Ba2Nb5O9 (P4/mmm)
functional: r2SCAN with the coupling to phonons
Sommerfeld coefficient γ (r2SCAN, SOC-corrected where applicable): 6.64 mJ/(mol K²)

Mg₆ZnFeO₈ (P4/mmm)
functional: r2SCAN+U
Zn 3d orbital occupancy per atom: 9.9
centroid of the occupied Zn 3d PDOS (E_VBM = 0): -6.16 eV
Fe 3d orbital occupancy per atom: 6.2
centroid of the occupied Fe 3d PDOS (E_VBM = 0): -3.40 eV
O 2p orbital occupancy per atom: 5.5
centroid of the occupied O 2p PDOS (E_VBM = 0): -4.01 eV

In3PBi2 (P3m1)
functional: PET-MAD-S 1.6 (machine-learned potential)
bulk modulus B: 40 GPa

high-temperature BaSiO₃, H interstitial defect
functional: r2SCAN with HSE06 band edges
(+/−) thermodynamic transition level above the valence band edge: 4.29 eV
(+/−) thermodynamic transition level below the conduction band edge: 2.09 eV

ZrCrGe₂ (Pbam)
functional: r2SCAN
bulk modulus B: 111 GPa

K2LiTiAs2 (Ibam), at 300 K
functional: r2SCAN+rVV10
lattice contribution to the thermal conductivity along a within one grain of size 100 nm: 2.7 W/m-K
lattice thermal conductivity along the b axis within a single 100 nm grain: 1.3 W/m-K
κL ∥ c (within one 100 nm grain): 3.9 W/m-K

Mg₃In₄Bi₅ (C2/m)
functional: r2SCAN+rVV10
real relative permittivity (n² − k²) at 633 nm: -8.4
imaginary part of the dielectric function at 633 nm: 29

Sr2Mg4Zn3Al (P-4m2)
functional: r2SCAN
unscreened plasma energy of the conduction electrons: 5.51 eV
lowest of the three principal unscreened plasma energies: 4.55 eV
lowest plasmon energy: 10.75 eV
Q_LSP (−ε′/ε″) at 633 nm: 1.2
solar absorptance αs (opaque): 26 %
luminous transmittance of a 10 nm thick film: 40 %

Mg₃HgAg₂ (P4/mmm)
functional: LDA
N(E) within ~0.2 eV of EF: 0.299 states/eV per atom

LaMg2VN4 (Pmn21), at 300 K
functional: r2SCAN
median group velocity vg of the heat carriers in the most thermally resistive direction: 2.1 km/s
median relaxation time of heat-carrying phonons along the lowest-κ direction: 28 ps

NaAlSeS (Cc)
functional: r2SCAN shifted to the HSE06 gap
long-wavelength refractive index: 2.06
electronic part of the relative permittivity (εel): 4.23
index of refraction at 589 nm: 2.13
zero-frequency electronic birefringence Δn(0): 0.058
double refraction for 589 nm light: 0.065
Abbe number: 20

MoSe₂Cl₁₂ (Fdd2)
functional: HSE06
magnitude of the largest Mo magnetic moment within atomic spheres: 1.35 μ_B

Nb2Al3Pt3 (Pmmm), 1 + 1 superlattice
functional: PET-MAD-S 1.6 (machine-learned potential)
bulk modulus B: 188 GPa

Lu₁₇Al₁₅O₄₈ (P1̄)
functional: HSE06
calculated band gap with SOC: 7.35 eV

KNiPaS₃ (Cmcm)
functional: r2SCAN shifted to the HSE06 gap
calculated E_onset − Eg: 0.05 eV
energy at which direct absorption first reaches 10 per micrometre: 1.90 eV
ideal solar cell efficiency for a 0.5 μm thick absorber with direct absorption only: 29.6 %

Ag₂InGaO₄ (P3̄m1), vacant Ag site, chemical potentials set by the host's decomposition products
functional: r2SCAN with HSE06 band edges
ΔHf (EF = E_VBM + Eg/2): 1.52 eV